DFT results

When MnPb2TeO6 in Fm-3m is calculated with HSE06, the calculated least direct gap is 2.42 eV and the calculated band gap with spin-orbit coupling is 2.21 eV.
When K2CaV2O7 in P-1 is calculated with HSE06, the calculated least direct gap is 5.08 eV and the calculated band gap with spin-orbit coupling is 5.03 eV.
We ran HSE06 on Ni3VO8As in C2/m and found that its calculated least direct gap is 3.98 eV.
When Sc5RbSe8 in C2/m is calculated with r2SCAN+rVV10, the calculated least direct gap is 1.52 eV.
We ran r²SCAN on BiCdCs3Te in Pmc21 and found that its calculated least direct gap is 0.75 eV.
We ran r²SCAN on ScAgFr2F6 in Fm-3m and found that its calculated least direct gap is 4.33 eV, its calculated band gap with spin-orbit coupling is 4.04 eV and its calculated least direct gap with spin-orbit coupling is 4.25 eV.
When C20H20AgF6N4Sb in I-4 is calculated with r2SCAN+rVV10, the calculated least direct gap is 2.88 eV and the calculated band gap with spin-orbit coupling is 2.84 eV.
When Sn2BaS5 in Pccn is calculated with optB86b-vdW, the calculated least direct gap is 1.51 eV.